First-principles data

| Crystal | Symmetry | Method | Result |
|---|---|---|---|
| Sn4PbGe5 | R3m | PBEsol | volume of the unit cell (hexagonal axes) 878.0 Å³; number of atoms in the cell 30 |
| CdF2 | P42/mnm | PBE | volume of the unit cell 96.61 Å³; number of formula units Z 2; volume per atom 16.10 Å³ |
| InTe | C2/m | PBE+D3(BJ) | volume of the unit cell (Z = 4) 244.2 Å³; volume per atom 30.53 Å³ |
| NaRhAs | P4/nmm | r²SCAN | volume of the unit cell 113.6 Å³; number of atoms in the cell 6 |